formula & space group & functional & remark & result \\
\hline
AuAlTe2 & I-42d & r²SCAN & - & volume of the conventional unit cell 479.2 Å³; number of atoms in the cell 16; volume per atom 29.95 Å³ \\
AlSiPS & P3m1 & r2SCAN+rVV10 & - & unit cell volume (4 atoms) 85.56 Å³ \\
NaSc6HfTa2C6Cl6 & C2/m & r²SCAN & - & unit cell volume 716.8 Å³; number of atoms in the cell 44; volume per atom 16.29 Å³ \\
NaCl-type SrS & - & LDA & - & volume of the unit cell 205.8 Å³; number of formula units Z 4 \\
Ta3NbN4O4 & Cm & MACE-MPA-0+D3(BJ) (machine-learned potential) & - & conventional cell volume (24 atoms) 329.5 Å³ \\
Ti3Fe5RuSiGe2 & Cm & PBEsol & - & cell volume V 284.3 Å³; number of formula units Z 2 \\
MgSb2(PO4)2(OH)2 & P1 & r²SCAN & - & conventional cell volume 219.0 Å³; number of formula units Z 1 \\
MnCo3Pd & Imm2 & PBEsol & doubtful & unit-cell volume 112.3 Å³; number of formula units Z 2 \\